DFT results

According to DFT-PBEsol, the (11-20) face of wurtzite gallium monophosphide (P6₃mc) (3.8 Å film) has a surface ionization energy of 5.8 eV. In the lab, GaP (F-43m) shows a surface ionisation energy of 5.86 eV.